Formula, Symmetry, Case, Functional, Remark, Result
monoclinic Ag₂Co₃F₈, C2/m, -, r2SCAN+U, -, mean electron effective mass 0.56 m_e
cubic ThP₂O₇, Pa3̄, conduction-band electrons, r2SCAN+SOC, "The electrons are so heavy that they may hop rather than move in bands, which the calculation assumes", highest power factor over relaxation time (300 K) 0.19 ×10¹⁰ W/(m K² s)